{"formula": "amorphous CaO on Si", "xc": "r²SCAN with hybrid band edges", "remark": "a learned potential made the glass; this method failed its lab check", "conduction band discontinuity ΔEc (positive if higher in CaO) [eV]": 1.074, "valence band discontinuity ΔEv (positive if higher in Si) [eV]": 2.576}
{"formula": "bcc W (110) contact on orthorhombic SrCO₃ (001)", "xc": "r²SCAN+rVV10 with HSE06 band edges", "remark": "this method failed a lab check: a barrier's change between two metals on one substrate", "barrier height ΦBn [eV]": 2.50, "barrier height ΦBp [eV]": 3.90}
{"formula": "cubic ZrIr₃ (110) contact on cubic BP (110)", "xc": "r²SCAN+rVV10 with HSE06 band edges", "remark": "this method failed a lab check: a barrier's change between two metals on one substrate", "barrier height ΦBn [eV]": 1.33, "barrier height ΦBp [eV]": 0.623}
{"formula": "cubic LuMg (110) contact on orthorhombic NdGaO₃ (100)", "xc": "r²SCAN+rVV10 with HSE06 band edges", "remark": "this method failed a lab check: a barrier's change between two metals on one substrate; 4f levels left out", "barrier height ΦBn [eV]": 1.38, "barrier height ΦBp [eV]": 4.30}
{"formula": "fcc Pt (100) contact on orthorhombic PbCl₂ (100)", "xc": "r²SCAN+rVV10 with HSE06 band edges", "remark": "this method failed a lab check: a barrier's change between two metals on one substrate", "barrier height ΦBn [eV]": 2.01, "barrier height ΦBp [eV]": 2.24}
{"formula": "HfO₂ (210) (polar orthorhombic hafnia structure)–Cd (0001) interface", "xc": "r²SCAN+rVV10 with HSE06 band edges", "barrier height ΦBn [eV]": 2.28}
{"formula": "Rh₂Ge in contact with GaAs (110)", "xc": "r²SCAN with HSE06 band edges", "remark": "this method failed a lab check: a barrier's change between two contacts on one III–V crystal; this method failed a lab check: a barrier's change between two nitrides or other such compounds on Si or Ge", "barrier height ΦBn [eV]": 0.57, "barrier height ΦBp [eV]": 0.66}
{"formula": "YSi in contact with AlP (110)", "xc": "r²SCAN with HSE06 band edges", "remark": "this method failed a lab check: a barrier's change between two contacts on one III–V crystal; this method failed a lab check: a barrier's change between two nitrides or other such compounds on Si or Ge", "barrier height ΦBn [eV]": 0.632, "barrier height ΦBp [eV]": 1.63}
{"formula": "LaSi2 on β-Ga2O3(100)", "xc": "r²SCAN with HSE06 band edges", "remark": "this method failed its lab check", "barrier height ΦBn [eV]": 0.07, "barrier height ΦBp [eV]": 4.11}
{"formula": "hexagonal Sm (0001) contact on SiO₂ (100) [I4̄2d]", "xc": "r²SCAN+rVV10 with HSE06 band edges", "remark": "this method failed a lab check: a barrier's change between two metals on one substrate; 4f levels left out", "barrier height ΦBn [eV]": 2.17, "barrier height ΦBp [eV]": 5.66}
{"formula": "hexagonal ScB₂ (101̄1) contact on tetragonal FeGa₃ (101)", "xc": "r²SCAN+rVV10 with HSE06 band edges", "remark": "this method failed a lab check: a barrier's change between two metals on one substrate", "barrier height ΦBn [eV]": 0.19, "barrier height ΦBp [eV]": 0.73}
{"formula": "cubic ThN (100) contact on orthorhombic GeSe (001)", "xc": "r²SCAN+rVV10 with HSE06 band edges", "remark": "this method failed a lab check: a barrier's change between two metals on one substrate", "barrier height ΦBn [eV]": 0.317, "barrier height ΦBp [eV]": 1.01}
{"formula": "PtSb in contact with Si (110)", "xc": "r²SCAN with HSE06 band edges", "remark": "this method failed its lab check", "barrier height ΦBn [eV]": 0.78, "barrier height ΦBp [eV]": 0.34}
{"formula": "orthorhombic YGe (111) contact on cubic CaO (100)", "xc": "r²SCAN+rVV10 with HSE06 band edges", "remark": "this method failed a lab check: a barrier's change between two metals on one substrate", "barrier height ΦBn [eV]": 1.81, "barrier height ΦBp [eV]": 3.50}
{"formula": "HfNi₂Si₂ in contact with Ge (001)", "xc": "r²SCAN with HSE06 band edges", "remark": "this method failed its lab check", "barrier height ΦBn [eV]": 0.46, "barrier height ΦBp [eV]": 0.20}
{"formula": "Tl(0001) on Sc2O3(110) (bixbyite structure)", "xc": "r²SCAN+rVV10 with HSE06 band edges", "barrier height ΦBn [eV]": 2.12}
{"formula": "fcc Pt (111) contact on cubic TiNiSn (110), coincidence cell 2", "xc": "r²SCAN+rVV10 with HSE06 band edges", "remark": "this method failed a lab check: a barrier's change between two metals on one substrate", "barrier height ΦBn [eV]": 0.0139, "barrier height ΦBp [eV]": 0.581}
{"formula": "ZnTiO₃ (0001) (ilmenite structure)–Ag (111) interface", "xc": "r²SCAN+rVV10 with HSE06 band edges", "barrier height ΦBn [eV]": 2.33}
{"formula": "cubic FeCo (110) contact on tetragonal BaS₃ (100)", "xc": "r²SCAN+rVV10 with HSE06 band edges", "remark": "this method failed a lab check: a barrier's change between two metals on one substrate", "barrier height ΦBn [eV]": 2.06, "barrier height ΦBp [eV]": 0.390}
{"formula": "ScSi on Si(111), with segregated Al", "xc": "r²SCAN with HSE06 band edges", "remark": "this method failed its lab check", "barrier height ΦBn [eV]": 0.60, "barrier height ΦBp [eV]": 0.52}
{"formula": "TiN(001) on SiC(11−20) (4H structure)", "xc": "r²SCAN+rVV10 with HSE06 band edges", "barrier height ΦBn [eV]": 1.58}
{"formula": "TiGa₃ in contact with InP (001)", "xc": "r²SCAN with HSE06 band edges", "remark": "this method failed its lab check", "barrier height ΦBn [eV]": 0.48, "barrier height ΦBp [eV]": 0.85}
{"formula": "Ir₂P in contact with AlN (101̄0)", "xc": "r²SCAN with HSE06 band edges", "remark": "this method failed its lab check", "barrier height ΦBn [eV]": 2.14, "barrier height ΦBp [eV]": 3.46}
{"formula": "orthorhombic Ag₃Sn (100) contact on β-FeSi₂ (110)", "xc": "r²SCAN+rVV10 with HSE06 band edges", "remark": "this method failed a lab check: a barrier's change between two metals on one substrate", "barrier height ΦBn [eV]": 1.06, "barrier height ΦBp [eV]": 0.56}